Calculated properties

TaU3K2O12 [C2/m, #12] | HSE | calculated band gap 2.91 eV
CuPd12Li3B2 [Cm, #8] | r²SCAN | net magnetic moment 0.00 μB per atom
PdGeSe [Pca21, #29] | r²SCAN | formation energy -0.44 eV per atom
WO3 [P2/c, #13] | r²SCAN | net magnetic moment 0.00 μB per atom
MgFeP4O12 [C2/c] | r2SCAN+U | electrons per atom (filled shells, Fe 3d) 6.2 | band centre from the valence band top (filled shells, Fe 3d) -3.03 eV | electrons per atom (filled shells, P 3p) 1.0 | band centre from the valence band top (filled shells, P 3p) -7.20 eV | electrons per atom (filled shells, O 2p) 4.9 | band centre from the valence band top (filled shells, O 2p) -4.85 eV
MnZnS2 [P3m1, #156] | r2SCAN shifted to the HSE06 gap | refractive index at 589 nm (across c) 2.43 | refractive index at 589 nm (along c) 2.41
wurtzite AlN [P63mc, #186], nearest-neighbor Ca_Al–Ga_Al pair | r²SCAN | transition level above valence band (+1/0) 0.03 eV | transition level above valence band (0/-1) 0.65 eV
BiBe3Hf2 [R-3m, #166] | r2SCAN+rVV10 | net magnetic moment 0.00 μB per atom
CrAcS3 [Pnma, #62] | a calculation of effective masses (r2SCAN on HSE06's structure, without spin-orbit coupling) | electron mass in the lightest direction 0.56 mₑ | electron mass in the heaviest direction 1.82 mₑ | density-of-states mass of the electrons 0.94 mₑ | electrons' distance to the next band at their edge 0.26 eV | electrons' least distance to the next band, among the states near their edge 0.06 eV | distance from the electrons' edge to the other spin's 0.00 eV
Bi2WO10Te2 [C2/c, #15], conduction-band electrons | r2SCAN + SOC | Seebeck coefficient at 600 K (doping 1e+18 per cm³) -660 μV/K | Seebeck coefficient at 600 K (doping 1e+19 per cm³) -461 μV/K | Seebeck coefficient at 600 K (doping 1e+20 per cm³) -264 μV/K | Seebeck coefficient at 600 K (doping 1e+21 per cm³) -73 μV/K
Al6Ag4Ca [P-6m2, #187], Pd_Ag (9-fold site), 1-in-12 replacement | HSE | density of states within about 0.4 eV of the Fermi level 0.250 states/eV per atom
Al3AgCs2F12 [R-3m, #166] | r²SCAN | energy above hull 0.0 meV/atom | cohesive energy 4.87 eV/atom | density 4.28 g/cm³
W–Si glass (90 at.% W and 10 at.% Si) | r²SCAN (remark: a learned potential made the glass; some cells are partly ordered) | harmonic heat capacity (500 K) 0.145 J/(g K) | harmonic heat capacity (600 K) 0.146 J/(g K)
rhombohedral Gd2Fe17 [R-3m] | r²SCAN | bulk modulus 135 GPa
Ba8PtAg2Au [P2/m] | r²SCAN | states at the Fermi level 0.83 per eV per atom
TaAlO4(001) slab [Pbcn, #60], terminated by 2 O over AlTa | r²SCAN | surface energy 1.35 J/m²
Mn2Rb3I2Br5 [I4/mmm, #139] | r2SCAN+U+rVV10 | net magnetic moment 0.00 μB per atom
Sn3RhLa(100) slab [I4mm, #107], 9.5 Å thick film | r2SCAN+D3(BJ)-ATM+SOC | density of states within about 0.2 eV of the Fermi level 0.468 states/eV per atom
Y3BiTe2 [Immm] | r2SCAN+rVV10 | field gradient Vzz (Bi) -2.51 ×10²¹ V/m² | field gradient's asymmetry (Bi) 0.75 | quadrupole coupling size (Bi) 25.6 MHz | highest NQR line (Bi) 4.07 MHz | field gradient Vzz (Te) 0.99 ×10²¹ V/m² | field gradient's asymmetry (Te) 0.65
LiMnSc3HfTe8 [R3m] | r²SCAN | volume 30.8 Å³ per atom
GaMnLiF6 [P-31c, #163] | r2SCAN+U | energy above hull 0.0 meV/atom | density 4.09 g/cm³
SnGaInF6 [P3m1, #156], conduction-band electrons | HSE06 + SOC | Seebeck coefficient at 900 K (doping 1e+18 per cm³) -642 μV/K | Seebeck coefficient at 900 K (doping 1e+19 per cm³) -445 μV/K | Seebeck coefficient at 900 K (doping 1e+20 per cm³) -258 μV/K | Seebeck coefficient at 900 K (doping 1e+21 per cm³) -117 μV/K
Au4CuNi [C2/m, #12] | r²SCAN | calculated band gap with spin-orbit coupling 0.00 eV
InAuYLi [F-43m, #216], at the lattice parameters of LiYAuAl | DFT-LDA | calculated smallest direct gap 1.240 eV
RhZrHf2 [P4/mmm, #123] | r²SCAN | mean Bader basin volume (Hf) 18.4 Å³ | mean Bader basin volume (Zr) 19.7 Å³ | mean Bader basin volume (Rh) 22.5 Å³
InFeSc3 [Pm-3m, #221], at the lattice parameters of La3FeIn | r2SCAN-L | net magnetic moment 0.04 μB per atom
Co4Fe4N [I4/mmm, #139], sheared by +3.6% between the [110] and [001] axes | GGA-PBEsol | mean distance to the nearest neighbour 1.992 Å | shortest distance from Co to its first shell of neighbours 1.838 Å | longest distance from Co to its first shell of neighbours 3.173 Å
Bi5Se5S2 [C2/m, #12] | r2SCAN+rVV10 | width of hyperbolic range 0.16 eV | mean interband ε2 from 800 to 2500 nm 7.9
antifluorite Mg2Ge [Fm-3m], (331) surface, ending in Mg over Ge | r²SCAN | outer atoms move out from slab middle (Mg) -0.13 Å
Ni9CuO10 [P-1, #2] | r2SCAN+U | electron mass (at 28° from b) 4.0 m_e | electron mass (at 28° from the normal to the ab plane) 7.3 m_e | electron mass (at 17° from the normal to the bc plane) 13 m_e
SnRhEr [P-62m, #189] | r²SCAN | electrons per atom (filled shells, Er 5d) 2.1 | band centre from the Fermi level (filled shells, Er 5d) -2.45 eV | electrons per atom (filled shells, Rh 4d) 8.4 | band centre from the Fermi level (filled shells, Rh 4d) -2.31 eV | electrons per atom (filled shells, Sn 5s) 1.3 | band centre from the Fermi level (filled shells, Sn 5s) -7.84 eV
Cm2(CN2)3 [C2/m, #12] | r²SCAN | calculated least direct gap 2.99 eV